HfTe3 in P21/m, (001) surface; rev-vdW-DF2; work function Φ 5.06 eV
orthorhombic CdYCsSe3 in Cmcm, Cs vacancy defect, Δμ at the growth limit of lowest defect ΔHf; r²SCAN+rVV10 with HSE06 band edges (remark: further charges may be stable); formation energy in the 0 charge state with the Fermi level at the valence band maximum 1.41 eV; formation energy in the -1 charge state with the Fermi level at the valence band maximum 1.89 eV
BaBe2Si2O7 in Pmn21; r²SCAN; E_above_hull 0.0 meV/atom; cohesive energy of the solid 6.40 eV/atom; crystallographic density Dx 4.01 g/cm3 [observed: BaBe2Si2O7 (barylite, Pna21): density = 4.038 g/cm³ (calculated from X-ray cell)]
CsInS2 in C2/c, (110) surface; r²SCAN; surface energy γ 0.35 J/m²